Simulation summary

With DFT-PBEsol, we obtain for CdSn2Te3 (space group I4/mmm) a cell volume V of 355.4 Å³ and a number of formula units Z of 2.
Calculations on ZrGa (space group P4/mmm) with DFT (LDA) yield a unit cell volume of 35.33 Å³ and a number of formula units Z of 1.
Calculations on LiYGe (space group #62) with DFT-r2SCAN yield a cell volume V (Z = 4) of 240.1 Å³.
Calculations on Sc2Se2IBr (space group Pmm2) with r2SCAN+rVV10 yield a volume of the unit cell of 172.1 Å³ and a number of formula units Z of 1.
With r2SCAN-L, we obtain for Mo4AuC2As (space group #187) a unit cell volume of 111.2 Å³ and a number of atoms in the cell of 8.
With PBE+U, we obtain for CsRb2MnF7 (space group #127) a volume of the unit cell of 420.4 Å³ and a number of formula units Z of 2.
With HSE06+D3, we obtain for hcp Ar (space group P63/mmc) (remark: doubtful: two programs disagree under rVV10) a unit cell volume of 84.81 Å³, a number of atoms in the cell of 2 and a volume per atom of 42.41 Å³.
Calculations on ZrIBr2 (space group #63) with SCAN+rVV10 yield a unit-cell volume (Z = 4) of 538.0 Å³.